First-principles data

compound; symmetry; functional; electron spin polarisation at ε_F [%]
LaAg2CuF8; P-1; r2SCAN+U; 100